tetragonal K2RuO2 [I4/mmm, No. 139]
functional: r2SCAN meta-GGA
cell volume V (Z = 2): 218.1 Å³

MgCu7Al5 [Imm2]
functional: r2SCAN meta-GGA
conventional cell volume: 353.6 Å³
number of formula units Z: 2

hexagonal Cu4InGe [P-6m2, No. 187]
functional: GGA-PBE
volume of the unit cell (6 atoms): 88.94 Å³

MgAgGaTe3 [Cm]
functional: optPBE-vdW
volume of the unit cell: 396.1 Å³
number of formula units Z: 2

cubic PtZnIn [F-43m, No. 216]
functional: SG4
unit-cell volume: 231.9 Å³
number of formula units Z: 4
volume per atom: 19.32 Å³

BaCuFeF6 [P21/c]
functional: r2SCAN+U
unit cell volume (Z = 4): 491.8 Å³

cubic Rb4GeS4 [P-43m, No. 215]
functional: GGA-PBEsol
cell volume: 282.6 Å³
number of formula units Z: 1

monoclinic InGa5N6 [Cm, No. 8]
functional: GGA-PBEsol
volume of the conventional unit cell (Z = 2): 288.1 Å³